DFT results

| formula | symmetry | theory | result |
|---|---|---|---|
| antimony triselenide | P21/c | r²SCAN+rVV10 | mean Bader charge on antimony atoms 0.95 e; mean Bader charge on selenium atoms -0.63 e |
| C3H3AgN2O3S | P21/c | r²SCAN+rVV10 | mean Bader charge on silver atoms 0.70 e; mean Bader charge on carbon atoms 0.27 e; mean Bader charge on oxygen atoms -1.40 e; mean Bader charge on nitrogen atoms -0.81 e; mean Bader charge on hydrogen atoms 0.28 e; mean Bader charge on sulfur atoms 3.45 e |
| Pd3Au4In | Immm | DFT (r2SCAN) | mean Bader charge on palladium atoms -0.12 e; mean Bader charge on gold atoms -0.14 e; mean Bader charge on indium atoms 0.92 e |
| La-Ni-Ga compound La3Ni4Ga2 | C2/m | DFT (r2SCAN) | mean Bader charge on lanthanum atoms 1.25 e; mean Bader charge on nickel atoms -0.74 e; mean Bader charge on gallium atoms -0.39 e |
| BaScSb | I4/mmm | r²SCAN+rVV10 | mean Bader charge on barium atoms 1.10 e; mean Bader charge on scandium atoms 0.92 e; mean Bader charge on antimony atoms -2.01 e |
| tantalum iron ruthenium boride (Ta2FeRu5B2) | P4/mbm | DFT (r2SCAN) | mean Bader charge on tantalum atoms 1.48 e; mean Bader charge on iron atoms 0.50 e; mean Bader charge on ruthenium atoms -0.57 e; mean Bader charge on boron atoms -0.29 e |
| La6In2NF | Fm-3m | r²SCAN+rVV10 | mean Bader charge on lanthanum atoms 1.06 e; mean Bader charge on indium atoms -1.80 e; mean Bader charge on nitrogen atoms -1.86 e; mean Bader charge on fluorine atoms -0.91 e |
| Ba-Rh-In compound Ba2RhIn | Amm2 | DFT (r2SCAN) | mean Bader charge on barium atoms 1.09 e; mean Bader charge on rhodium atoms -1.45 e; mean Bader charge on indium atoms -0.74 e |
| barium rhodium gold germanide (Ba2RhAuGe) | P4/nmm | DFT (r2SCAN) | mean Bader charge on barium atoms 1.19 e; mean Bader charge on rhodium atoms -0.61 e; mean Bader charge on gold atoms -1.41 e; mean Bader charge on germanium atoms -0.36 e |
| Sr2InSbO6 | C2/m | DFT (r2SCAN) | mean Bader charge on strontium atoms 1.63 e; mean Bader charge on indium atoms 2.01 e; mean Bader charge on antimony atoms 3.07 e; mean Bader charge on oxygen atoms -1.39 e |
| Cs4PtH6 | Im-3m | r²SCAN+rVV10 | mean Bader charge on cesium atoms 0.57 e; mean Bader charge on platinum atoms 0.07 e; mean Bader charge on hydrogen atoms -0.34 e |
| BaAg2SiSe2S2 | C2 | r²SCAN+rVV10 | mean Bader charge on silver atoms 0.34 e; mean Bader charge on barium atoms 1.50 e; mean Bader charge on silicon atoms 2.48 e; mean Bader charge on selenium atoms -1.09 e; mean Bader charge on sulfur atoms -1.24 e |
| Y2GeCl8 | C2/m | r²SCAN+rVV10 | mean Bader charge on yttrium atoms 2.18 e; mean Bader charge on germanium atoms 1.19 e; mean Bader charge on chlorine atoms -0.69 e |
| Zr4C2AsS | P-6m2 | DFT (r2SCAN) | mean Bader charge on zirconium atoms 1.81 e; mean Bader charge on carbon atoms -2.19 e; mean Bader charge on arsenic atoms -1.44 e; mean Bader charge on sulfur atoms -1.42 e |
| TiMn2C | P4/nmm | DFT (r2SCAN) | mean Bader charge on titanium atoms 1.71 e; mean Bader charge on manganese atoms 0.08 e; mean Bader charge on carbon atoms -1.86 e |
| Ca-Au-Ga compound CaAuGa | Pnma | DFT (r2SCAN) | mean Bader charge on calcium atoms 1.41 e; mean Bader charge on gold atoms -1.42 e; mean Bader charge on gallium atoms 0.01 e |